First-principles data

Compound, Symmetry, Functional, Result
PbS, Cmcm, rVV10, cell volume 215.9 Å³; number of atoms in the cell 8
Sc4NiCu3, P4/mmm, DFT (LDA), cell volume (Z = 1) 123.2 Å³
Sr4Ir2CoPt, Pm, DFT-PBEsol, cell volume (8 atoms) 249.5 Å³; volume per atom 31.19 Å³
W8Sb3As3Se16, P3, r2SCAN+D4, cell volume (Z = 1) 708.9 Å³
Ag2PdO2, Immm, BEEF-vdW, cell volume (Z = 2) 142.0 Å³
Pb2SiC, Cm, DFT-PBEsol, cell volume 339.0 Å³; number of atoms in the cell 16
Hf3Cu4Ge2, P-62m, DFT-PBE, cell volume 142.0 Å³; number of formula units Z 1
Ti, Im-3m, CHGNet 0.3.0 (machine-learned potential), cell volume (2 atoms) 34.97 Å³
lithium magnesium phosphate (LiMgPO4), R3, DFT-HSE06, "cell volume (hexagonal axes, 126 atoms) 1488 Å³"
Ba2CuAuN, P4/mmm, r2SCAN+rVV10, cell volume (Z = 1) 119.4 Å³
potassium tetrafluorozincate (K2ZnF4), I4/mmm, DFT-PBE, cell volume 227.4 Å³; number of formula units Z 2; volume per atom 16.24 Å³
alpha-bismuth monobromide, C2/m, r2SCAN+D4, cell volume 1133 Å³; number of formula units Z 16; volume per atom 35.42 Å³